First-principles data

orthorhombic TiMo in Cmmm, orthorhombic
functional: DFT-r2SCAN
unit cell volume: 63.23 Å³
number of formula units Z: 2

rhombohedral PbZn₄SeTe₄ in R3m, rhombohedral
functional: MACE-MPA-0 (machine-learned potential)
volume of the unit cell (hexagonal axes): 941.8 Å³
number of formula units Z: 3

tetragonal Zr₈Ru₃Zn in P4/mmm, tetragonal
functional: DFT-r2SCAN
cell volume: 232.9 Å³
number of atoms in the cell: 12

ZrW2 in P63/mmc
functional: DFT-r2SCAN
unit-cell volume (12 atoms): 222.4 Å³